Computed values

Compound, Space group, observed, Functional, Result
gallium(II) sulfide, "R3m, no. 160", -, r2SCAN, shear elastic modulus 17 GPa; Young's modulus 42 GPa
Zr₂Se₃, "P2₁/m, no. 11", -, r2SCAN, shear elastic modulus 33.2 GPa; Young's modulus 83.1 GPa; Poisson ratio 0.25; D_calc 5.79 g/cm^3; modulus of hydrostatic compression 54.0 GPa; universal elastic anisotropy index 0.90
Ti₃N, "R-3c, no. 167", -, r2SCAN, shear elastic modulus 87.8 GPa; Young's modulus 224 GPa; Poisson ratio 0.28; D_calc 4.75 g/cm^3; modulus of hydrostatic compression 167 GPa; universal elastic anisotropy index 0.27
ordered Ba₀.₅Ca₀.₅Pd₂In, "P-6m2, no. 187", -, r2SCAN, shear elastic modulus 24.0 GPa; Young's modulus 62.6 GPa; Poisson ratio 0.30; D_calc 7.41 g/cm^3; modulus of hydrostatic compression 48.6 GPa; universal elastic anisotropy index 0.72
LaNiAs, "P-6m2, no. 187", -, r2SCAN, shear elastic modulus 44.3 GPa; Young's modulus 116 GPa; Poisson ratio 0.31; D_calc 7.34 g/cm^3; modulus of hydrostatic compression 101 GPa; universal elastic anisotropy index 0.07
Bi₆SeO₁₂, "R-3, no. 148", -, r2SCAN, shear elastic modulus 18 GPa; Young's modulus 49 GPa
gadolinium hafnate, "Fd-3m, no. 227", -, r2SCAN, shear elastic modulus 101 GPa; Young's modulus 257 GPa
CuC₁₀N₂H₈Cl₄, "P-1, no. 2", -, r²SCAN+rVV10, shear elastic modulus 5.8 GPa; Young's modulus 15.1 GPa; Poisson ratio 0.31; D_calc 1.95 g/cm^3; modulus of hydrostatic compression 12.5 GPa; universal elastic anisotropy index 2.7
Na₂SrSnS₄, "R3c, no. 161", "density = 3.248 g/cm³ (trigonal, calculated from X-ray cell)", r2SCAN, shear elastic modulus 16.9 GPa; Young's modulus 42.8 GPa; Poisson ratio 0.27; D_calc 3.21 g/cm^3; modulus of hydrostatic compression 30.2 GPa; universal elastic anisotropy index 0.21
C40 molybdenum disilicide, -, "density = 6.29 g/cm³ (C40, hexagonal, X-ray); MoSi2 (I4/mmm): Young's modulus = 400 GPa (298 K); MoSi2 (tetragonal, I4/mmm): shear modulus = 162.9 GPa (298 K, about 95% dense, 5.966 g/cc), Poisson's ratio = 0.165 (298 K, about 95% dense, 5.966 g/cc), bulk modulus = 188.7 GPa (298 K, about 95% dense, 5.966 g/cc)", r2SCAN, shear elastic modulus 165 GPa; Young's modulus 397 GPa; Poisson ratio 0.20; D_calc 6.33 g/cm^3; modulus of hydrostatic compression 221 GPa; universal elastic anisotropy index 0.04
Y₈NiSe₄S₃, "R-3m, no. 166", -, r2SCAN, shear elastic modulus 48.1 GPa; Young's modulus 120 GPa; Poisson ratio 0.25; D_calc 5.36 g/cm^3; modulus of hydrostatic compression 79.1 GPa; universal elastic anisotropy index 0.74
Ca₃Ni₂Si₄, "C2/m, no. 12", -, r2SCAN, shear elastic modulus 47.4 GPa; Young's modulus 119 GPa; Poisson ratio 0.25; D_calc 3.28 g/cm^3; modulus of hydrostatic compression 75.1 GPa; universal elastic anisotropy index 0.50
AgV₂O₆, "P-1, no. 2", -, r²SCAN+U, shear elastic modulus 46 GPa; Young's modulus 120 GPa
Nb₂VAu₂, "I4/mmm, no. 139", -, r2SCAN, shear elastic modulus 41.2 GPa; Young's modulus 115 GPa; Poisson ratio 0.40; D_calc 12.5 g/cm^3; modulus of hydrostatic compression 189 GPa; universal elastic anisotropy index 0.95
Co₃Al₅O₁₂, "R3, no. 146", -, r2SCAN, shear elastic modulus 165 GPa; Young's modulus 408 GPa
Ta₂WAu, "Fm-3m, no. 225", -, r2SCAN, shear elastic modulus 61 GPa; Young's modulus 168 GPa